Computed values

crystal  symmetry  system  method  wavenumber of the lowest-lying optical phonon at the Brillouin zone centre (negative if imaginary) [cm-1]
CdMg3ZnS2Te3  Cm  -  PBEsol  39.85
Cd1 Cl6 K1 Sb1  P312  biaxial ε$_{∥}$ = -3%, (0001) plane  HSE06  35.84